We ran r2SCAN meta-GGA on Fe$_{2}$MnAl (space group P4mm, tetragonal) and found that its resistivity–mean free path product along the worst axis is 11.7 ×10⁻¹⁶ Ω m² and its spin polarization of the current is 68 %.